DFT results

Crystal; Symmetry; System; Functional; Lowest direct HSE06+G0W0 bandgap with SOC [eV]; Excess of the smallest direct quasiparticle bandgap over the fundamental one in one-shot GW from HSE06, with spin–orbit interaction [eV]
Cs2Te2; #55; start: HSE06; G₀W₀@HSE06 (with r2SCAN's spin-orbit coupling added); 2.72; 0.09